Calculated properties

compound	space group	theory	result
orthorhombic Ca2CoPdO5	Cmc2_1	DFT-r2SCAN	Curie–Weiss θ -139 K
monoclinic Cs3Ac2US6	C2/m	r²SCAN+rVV10	maximum integrated spin magnetization within an atomic sphere 2.62 μ_B